| Crystal | Space group | Functional | Result |
|---|---|---|---|
| Ta₃Al | P4/mmm | MACE-MPA-0 (machine-learned potential) | unit cell volume (Z = 1) 69.59 Å³ |
| AlNbRu₆ | P4/mmm | DFT-PBEsol | unit cell volume (Z = 1) 111.3 Å³; volume per atom 13.91 Å³ |
| VNbO₄ | Imm2 | PET-OMat-S (machine-learned potential) | unit cell volume 228.1 Å³; number of formula units Z 2; volume per atom 19.00 Å³ |
| Li₃Nb₁₂O₃₁ | Pm | DFT-r2SCAN | unit cell volume (46 atoms) 588.8 Å³ |
| CdAl₄N₄Te | R3m | DFT (LDA) | unit cell volume (hexagonal axes) 411.4 Å³; number of atoms in the cell 30; volume per atom 13.71 Å³ |
| BaSr10Ca2 | Fmmm | DFT-r2SCAN | unit cell volume 3019 Å³; number of atoms in the cell 52 |
| Sn₅PbC₄Ge₂ | P1 | DFT-r2SCAN | unit cell volume 241.3 Å³; number of formula units Z 1 |
| Li₄Cd₄TiAg | P4/m | DFT-PBEsol | unit cell volume 176.7 Å³; number of atoms in the cell 10 |